Computed values

DFT (PBEsol) predicts that La2Ni2SnSiN2 (P4mm) (1/1 superlattice) has a volume per atom of 16 Å3/atom.
r²SCAN+rVV10 gives BePH3 (C2) a nearest-neighbour bond length d(P–H) of 1.42 Å and a nearest-neighbour bond length d(Be–H) of 1.46 Å.
r2SCAN meta-GGA predicts that HfNbMn2 (I4/mmm) has a real part of the dielectric function at 633 nm of 8.5 and an imaginary part of the relative permittivity at 633 nm of 38.
r2SCAN meta-GGA predicts that Y6CuZn5 (Immm) has an unscreened Drude plasma frequency ħω_p of 3.64 eV, a lowest bare plasma energy over all polarisations of 3.55 eV, a lowest plasmon frequency of 12.65 eV, a solar absorptance at zero transmittance of 48 %, a visible transmittance T_vis at a film thickness of 10 nm of 30 % and a spectral width of the hyperbolic regime of 0.00 eV.
r2SCAN meta-GGA predicts that SrLaNi4Si2 (P-6m2) has a real part of the dielectric function at 633 nm of -1.6 and an imaginary part of the relative permittivity at 633 nm of 12.
r2SCAN meta-GGA gives Y2ScN3 (P-3m1) (for T = 300 K) an ω at 50% κph accumulation of 119 cm⁻¹ and an ω at 90% κph accumulation of 334 cm⁻¹.
HSE06 hybrid DFT predicts that Ba5As2O2 (Fmmm) has a theoretical min. direct gap of 1.36 eV and a theoretical E_gap with SO coupling of 1.31 eV.
r2SCAN meta-GGA predicts that Hf2PTe (P6_3/mmc) has a maximum ρλ over the transport axes of 36.9 ×10⁻¹⁶ Ω m².
HSE06 hybrid DFT predicts that NbV3O10 (P1) (P = 3 GPa) has a volume per atom of 12 Å3/atom.
r2SCAN meta-GGA gives CrCoNi2 (I-4m2) an electric field gradient Vzz at Cr of -0.89 ×10²¹ V/m², an EFG asymmetry parameter η at the Cr site of 0.00, a magnitude of e²qQ/h at the Cr site of 3.23 MHz, a max. NQR freq. (Cr) of 1.61 MHz, an electric field gradient Vzz at Co of -0.87 ×10²¹ V/m² and an EFG asymmetry parameter η at the Co site of 0.00.
DFT-LDA predicts that BaZn2Si (P6_3/mmc) has a density of states within about 0.2 eV of the Fermi energy of 0.604 states/eV per atom.
r2SCAN meta-GGA predicts that Cu2As2O7 (C2/c) has a specific heat capacity at constant volume cV (T = 298 K) of 0.519 J g⁻¹ K⁻¹.
r²SCAN with HSE06 band edges predicts that the Va(Rb) defect in RbBaScSi3O9 (P2_1/c) (at the chemical potential limit most favorable to the defect) (remark: further charges may be stable) has a ΔHf (EF = E_VBM + Eg/2) of 0.03 eV.
r²SCAN+U gives LiSrCoF6 (P2_1/c) (for T = 300 K) a CV of 2.72 MJ/(m³ K).
r2SCAN meta-GGA predicts that Sr2Zn3In (Fmmm) has an electric field gradient Vzz at In of 9.03 ×10²¹ V/m², an EFG asymmetry parameter η at the In site of 0.13, a magnitude of e²qQ/h at the In site of 169 MHz and a max. NQR freq. (In) of 28.1 MHz.
r2SCAN meta-GGA gives HoIr2(1 1 1) (Fd-3m) (terminated by half a plane of Ir over Ho) a surface energy σ of 2.2 J/m2.